First-principles data

Formula  Space group  Method  Result
In$_2$Al$_3$P$_4$Sb  Cm  PBEsol  volume of the unit cell (20 atoms) 475.3 Å³
TiNbSb  Pnma  MS0  volume of the unit cell (Z = 4) 227.9 Å³
TaMoSe4  Cm  r2SCAN+D3(BJ)  volume of the unit cell (12 atoms) 253.5 Å³
NASICON sodium dizirconium tris(phosphate)  -  r2SCAN+rVV10  volume of the unit cell (hexagonal axes) 1525 Å³; number of atoms in the cell 108
KLaSiS$_4$  P2$_1$/m  MACE-MPA-0 (machine-learned potential)  volume of the unit cell 375.0 Å³; number of atoms in the cell 14
Al$_3$CrO$_6$  R3  r²SCAN  volume of the unit cell (hexagonal axes) 264.0 Å³; number of formula units Z 3
Mn$_2$F$_5$  C2/m  r2SCAN+U  volume of the unit cell 186.6 Å³; number of atoms in the cell 14
MgCdS$_2$  Pmn2$_1$  r2SCAN+rVV10  volume of the unit cell 189.7 Å³; number of formula units Z 2
Au$_2$P  Fd-3m  revTPSS  volume of the unit cell 443.4 Å³; number of atoms in the cell 24
Mg$_2$CdZnSe$_4$  Cm  HSE06  volume of the unit cell 418.1 Å³; number of formula units Z 2
MgPt2Si2  C2/m  AM05  volume of the unit cell (Z = 2) 162.7 Å³
YRhCuZn  F-43m  SevenNet-0 (machine-learned potential)  volume of the unit cell (Z = 4) 270.8 Å³